Within r²SCAN+rVV10, amorphous Sb–Te–Se (40 at.% Sb, 8 at.% Te and 52 at.% Se) (remark: a learned potential made the glass) is found to have an electronic dielectric constant of 11.5 and a static dielectric constant κ of 31.1.

Within LAK, a Zr dopant on a Sc site (ZrSc) in IrScSn [P4/nmm, #129] (site fraction 1/8) (remark: doubtful: the average over energy may be far from the value at the Fermi level itself, and can even change the other way) is found to have a near-Fermi-level density of states (DOS, window half-width ≈ 0.4 eV) of 0.353 states/eV per atom.

A sheet of Hf2SeTe3 [Pm] (2 layers) was studied in HISS (remark: doubtful), where its surface ionisation energy equals 5.24 eV.

AuBr6Se2 [P-1, #2] (at 4 GPa) was studied in MS-B86bl, where its near-Fermi-level density of states (DOS, window half-width ≈ 0.2 eV) equals 0.301 states/eV per atom.